* ordered GaP0.2As0.8 in Cm, monoclinic: MACE-MPA-0 (machine-learned potential) unit-cell volume (20 atoms) 460.8 Å³, volume per atom 23.04 Å³
* PbLa2ZrO7 in Imma: r²SCAN cell volume V 649.9 Å³, number of atoms in the cell 44
* BP (boron monophosphide) in P6_3/mmc, hexagonal: PET-OMat-S (machine-learned potential) conventional cell volume 41.50 Å³, number of formula units Z 2, volume per atom 10.37 Å³
* Co-Cu compound Co3Cu2 in R-3m, rhombohedral: r²SCAN unit cell volume (hexagonal axes, Z = 3) 166.0 Å³